Calculated properties

SCAN+rVV10 gives Sc2VPO8 (I-4m2) a unit cell volume (24 atoms) of 265.3 Å³.